r²SCAN run on monoclinic La₂Ti₃O₉ (P2₁) finished: conventional cell volume = 395.1 Å³, number of atoms in the cell = 28
r²SCAN run on PbSrZr2O6 (I-42m) finished: cell volume V = 280.6 Å³, number of formula units Z = 2
r²SCAN run on rhombohedral NiAu (R3̄m) finished: cell volume (hexagonal axes) = 86.88 Å³, number of atoms in the cell = 6, volume per atom = 14.48 Å³
r²SCAN run on orthorhombic Ba₁₄SrPt (Amm2) finished: cell volume V (Z = 2) = 1948 Å³
rev-vdW-DF2 run on trigonal GaBNAs (P3m1) finished: conventional cell volume (4 atoms) = 56.80 Å³
r²SCAN+U+rVV10 run on orthorhombic ferric oxychloride (Pca2₁) finished: cell volume V = 240.5 Å³, number of formula units Z = 4
r²SCAN run on orthorhombic MgPt₂Zn (Cmmm) finished: conventional cell volume = 117.7 Å³, number of formula units Z = 2
r²SCAN+U run on triclinic FePtInO₅ (P1) finished: volume of the unit cell = 716.8 Å³, number of formula units Z = 8
r²SCAN+rVV10 run on tetragonal GeSeS₃ (I4̄2m) finished: unit cell volume (40 atoms) = 1087 Å³
rev-vdW-DF2 run on orthorhombic GaSBr (Pmmn) finished: unit-cell volume (6 atoms) = 138.4 Å³
SevenNet-l3i5 (machine-learned potential) run on rhombohedral ZrSi₇C₈ (R3m) finished: unit cell volume (hexagonal axes, 48 atoms) = 538.5 Å³
PBE run on monoclinic LuGaO₃ (C2/m) finished: unit-cell volume (Z = 4) = 263.2 Å³
LDA run on Pb2Li2STeF2 (P4mm) finished: conventional cell volume (8 atoms) = 148.2 Å³
MS-PBEl run on LuLi2GaS4 (I-4) finished: unit cell volume (Z = 2) = 364.6 Å³
r²SCAN+rVV10 run on CuMg2V2O8 (P21/c) finished: cell volume = 283.9 Å³, number of formula units Z = 2, volume per atom = 10.92 Å³
r²SCAN+rVV10 run on SrBi2As2 (R-3m) finished: volume of the conventional unit cell (hexagonal axes) = 450.9 Å³, number of formula units Z = 3
EAM (force field) run on Ag5CuAu2 (Pmm2) finished: cell volume V = 131.3 Å³, number of formula units Z = 1
WC run on tetragonal Hf₂Zn (I4/mmm) finished: unit cell volume (6 atoms) = 114.5 Å³, volume per atom = 19.08 Å³
PET-MAD-S 1.6 (machine-learned potential) run on Nb2Al3 (P4/m) finished: conventional cell volume = 163.3 Å³, number of atoms in the cell = 10, volume per atom = 16.33 Å³
r²SCAN run on orthorhombic TiRu₂ (Cmcm) finished: unit cell volume (Z = 52) = 2217 Å³
r²SCAN+SOC run on hexagonal YCu₂Al₃ (P6/mmm) finished: unit cell volume (Z = 1) = 98.53 Å³, volume per atom = 16.42 Å³
PBEsol run on tetragonal SnMoSe₄ (I4̄) finished: unit-cell volume = 357.3 Å³, number of formula units Z = 2
r²SCAN+D4 run on triclinic NbSb₂O₅Cl (P1̄) finished: cell volume V = 283.9 Å³, number of formula units Z = 2
r²SCAN run on Sc3Fe2Ge4 (P-1) finished: cell volume V = 154.5 Å³, number of atoms in the cell = 9